Within SG4, Mo<sub>5</sub>Sb<sub>2</sub>Ti in P-4m2 is found to have a unit cell volume (Z = 1) of 129.6 Å³.
Within DFT (PBEsol), AlC<sub>2</sub>W in P-6m2 is found to have a unit cell volume of 45.78 Å³ and a number of atoms in the cell of 4.
Within r²SCAN+U, CoMnO<sub>6</sub>Tc<sub>2</sub> in R3 is found to have a unit cell volume (hexagonal axes) of 330.9 Å³ and a number of atoms in the cell of 30.
AsGa<sub>3</sub>N<sub>3</sub>Sb in P3m1 was studied in MACE-MPA-0 (machine-learned potential), where its unit cell volume (8 atoms) equals 125.6 Å³.
Y2Ir2Cd in Immm was studied in HSE06 hybrid DFT, where its unit cell volume equals 213.5 Å³ and its number of atoms in the cell equals 10.
Gd<sub>3</sub>H<sub>10</sub>Lu<sub>5</sub>O<sub>10</sub>Sc<sub>2</sub> in P-4m2 was studied in HSE06 hybrid DFT, where its unit cell volume equals 345.9 Å³ and its number of atoms in the cell equals 30.
Cr<sub>2</sub>GaNaO<sub>8</sub> in C2/m was studied in PET-MAD-S 1.6+D3(BJ) (machine-learned potential), where its unit cell volume (24 atoms) equals 307.0 Å³.
GeNi<sub>2</sub>Pt<sub>2</sub>Si in P3m1 was studied in SevenNet-l3i5 (machine-learned potential), where its unit cell volume (6 atoms) equals 85.71 Å³.
RuScTi in P-62m was studied in HSE03, where its unit cell volume (Z = 3) equals 159.5 Å³.
TmNi4B in P6/mmm was studied in DFT (PBE), where its unit cell volume equals 147.1 Å³ and its number of atoms in the cell equals 12.
Within r2SCAN meta-GGA, BaCa<sub>2</sub>Cu<sub>2</sub>Ga<sub>2</sub> in R-3m is found to have a unit cell volume (hexagonal axes) of 562.2 Å³ and a number of formula units Z of 3.
Within r²SCAN+D3(BJ), Ag<sub>4</sub>F<sub>2</sub>Te in I4/mmm is found to have a unit cell volume (14 atoms) of 320.5 Å³.
Within PET-OMAD-S (machine-learned potential), HfPdGe in Cmc21 is found to have a unit cell volume (Z = 4) of 204.6 Å³.
Within HSE06 hybrid DFT, Rh5Ni in P-3m1 is found to have a unit cell volume of 79.95 Å³ and a number of atoms in the cell of 6.
CuO<sub>3</sub>Ta in C2/m was studied in DFT (PBEsol), where its unit cell volume (40 atoms) equals 552.0 Å³ and its volume per atom equals 13.80 Å³.
BaCaMn4Sb4 in Pm was studied in DFT (PBEsol), where its unit cell volume equals 224.0 Å³ and its number of formula units Z equals 1.
Within SOGGA, Au<sub>4</sub>Cd<sub>3</sub>Hf<sub>2</sub> in P-3m1 is found to have a unit cell volume (9 atoms) of 165.5 Å³.
Within r²SCAN+rVV10, CaGeO<sub>8</sub>P<sub>2</sub> in C2/c is found to have a unit cell volume (48 atoms) of 545.3 Å³.
Al<sub>2</sub>AsIn<sub>10</sub>PSb<sub>10</sub> in P1 was studied in DFT (PBE), where its unit cell volume (24 atoms) equals 819.0 Å³.
Within DFT (PBEsol), AlIn<sub>5</sub>N<sub>6</sub> in P3m1 is found to have a unit cell volume of 175.5 Å³ and a number of formula units Z of 1.
Within DFT (PBE), MgO<sub>2</sub>Zn in Pmn2<sub>1</sub> is found to have a unit cell volume (8 atoms) of 98.91 Å³.
Ag<sub>2</sub>BaSn<sub>3</sub> in P6/mmm was studied in HSE06 hybrid DFT, where its unit cell volume equals 162.4 Å³ and its number of atoms in the cell equals 6.
Within r2SCAN meta-GGA, CGeHf<sub>3</sub> in Cmcm is found to have a unit cell volume of 333.8 Å³, a number of atoms in the cell of 20 and a volume per atom of 16.69 Å³.
InSi<sub>2</sub>Te<sub>3</sub>Y<sub>6</sub> in C2/m was studied in r²SCAN+rVV10, where its unit cell volume equals 670.8 Å³ and its number of formula units Z equals 2.
B<sub>4</sub>CrMo in P3m1 was studied in r2SCAN meta-GGA, where its unit cell volume equals 103.2 Å³ and its number of formula units Z equals 2.
Within EAM (force field), CoPtCu5 in Cm is found to have a unit cell volume (Z = 2) of 163.9 Å³.
Within WC, calcium digermanide in I4/mmm is found to have a unit cell volume (Z = 2) of 141.7 Å³ and a volume per atom of 23.61 Å³.
Within DFT-LDA, AsBi<sub>2</sub>SbSc<sub>4</sub> in P2/m is found to have a unit cell volume (8 atoms) of 186.7 Å³.
B<sub>2</sub>InO<sub>6</sub>Sr in R-3 was studied in DFT (PBEsol), where its unit cell volume (hexagonal axes) equals 372.5 Å³ and its number of atoms in the cell equals 30.
Within HSE12, CN<sub>2</sub>V<sub>6</sub> in P312 is found to have a unit cell volume of 91.33 Å³ and a number of atoms in the cell of 9.
calcium fluoride in Fm-3m was studied in PBEsol0, where its unit cell volume equals 158.0 Å³, its number of atoms in the cell equals 12 and its volume per atom equals 13.17 Å³.
Within rigid-ion Morse (force field), low cristobalite (silica) is found to have a unit cell volume (Z = 4) of 159.3 Å³.